Computed values

| compound | symmetry | theory | result |
|---|---|---|---|
| MgRh₆GeAs₃ | P6̄m2 | DFT-r2SCAN | elastic tensor component C11 295 GPa; elastic tensor component C12 142 GPa; elastic tensor component C13 158 GPa; elastic tensor component C33 229 GPa; elastic tensor component C44 56.8 GPa |
| MgRuSn | P4/nmm | DFT-r2SCAN | elastic tensor component C11 152 GPa; elastic tensor component C12 31.5 GPa; elastic tensor component C13 55.0 GPa; elastic tensor component C33 142 GPa; elastic tensor component C44 18.1 GPa; elastic tensor component C66 58.8 GPa |
| Ca(BF₄)₂ | C2/m | DFT-r2SCAN | elastic tensor component C46 -19.1 GPa |
| Fe₂C₂N₃H₃F₅ | C2/c | DFT-r2SCAN | elastic tensor component C44 33.6 GPa; elastic tensor component C55 26.3 GPa; elastic tensor component C66 34.6 GPa; elastic tensor component C15 6.8 GPa; elastic tensor component C25 -0.1 GPa; elastic tensor component C35 -0.9 GPa |
| Pd9Au2In | P4/mmm | DFT-r2SCAN | elastic tensor component C11 203 GPa; elastic tensor component C12 155 GPa; elastic tensor component C13 157 GPa; elastic tensor component C33 205 GPa; elastic tensor component C44 69.3 GPa; elastic tensor component C66 66.2 GPa |
| Ca2CrReO6 | P21/c | r²SCAN+U | elastic tensor component C44 94.9 GPa; elastic tensor component C55 82.6 GPa; elastic tensor component C66 113 GPa; elastic tensor component C15 -2.7 GPa; elastic tensor component C25 4.6 GPa; elastic tensor component C35 3.8 GPa |
| C₁₈H₄CuF₁₀N₂O₄ | P1̄ | r²SCAN+rVV10 | elastic tensor component C45 1.4 GPa; elastic tensor component C46 0.0 GPa; elastic tensor component C56 0.2 GPa |
| Cd₂Sn₂AsP₃ | C2 | r²SCAN+rVV10 | elastic tensor component C46 0.1 GPa |